- hafnium niobium hydride HfNb2H4 [I4_1/a]: DFT-r2SCAN D_calc 9.10 g/cm3, formation energy with respect to competing phases 63 meV/atom, cohesive energy of the solid 4.41 eV atom⁻¹, N(EF) 0.38 per eV per atom
- CoSCl8 [P1]: DFT-r2SCAN D_calc 2.42 g/cm3, formation energy with respect to competing phases 47 meV/atom, cohesive energy of the solid 2.25 eV atom⁻¹
- rubidium silver selenide RbAgSe [P4/nmm]: DFT-r2SCAN D_calc 5.33 g/cm3, formation energy with respect to competing phases 15 meV/atom, cohesive energy of the solid 2.83 eV atom⁻¹
- ordered Al0.5Ga0.5P [P-4m2]: DFT-PBEsol D_calc 3.251 g/cm3, mean nearest-neighbor separation 2.361 Å, a-axis lattice constant 3.857 Å, c lattice constant 5.447 Å, mean bond length between the Al site and its 4 nearest neighbours 2.361 Å
- Sc2BC2 [I4/mmm]: r2SCAN+rVV10 D_calc 3.52 g/cm3, formation energy with respect to competing phases -23 meV/atom, cohesive energy of the solid 6.75 eV atom⁻¹, N(EF) 0.34 per eV per atom
- Zn2P2Se6 [P-31m]: vdW-DF3-opt2 D_calc 4.87 g/cm3, formation energy with respect to competing phases 16 meV/atom
- thallium samarium sulfide TlSmS2 [R-3m]: r2SCAN+rVV10 D_calc 6.46 g/cm3, formation energy with respect to competing phases -19 meV/atom
- MgMnO3 [R-3]: r2SCAN+U D_calc 4.37 g/cm3, formation energy with respect to competing phases -5 meV/atom